First-principles data

We ran r2SCAN+rVV10 on GaLa5Se8 (I-4, No. 82) and found that its bulk modulus K is 63 GPa.